Calculated properties

At the r2SCAN level, the fluorine-rhenium pair (F_S–Re_Mo) in 2H-MoS2 (P63/mmc) (remark: the donor level of Re_Mo is probably too deep) shows a pairing energy (positive means attraction) for (F_S–Re_Mo)^{•} from F_S^{×} + Re_Mo^{•} of 0.09 eV, a pairing energy (positive means attraction) for (F_S–Re_Mo)^{×} from F_S^{×} + Re_Mo^{×} of 0.74 eV and a pairing energy (positive means attraction) for (F_S–Re_Mo)′ from F_S′ + Re_Mo^{×} of 0.66 eV.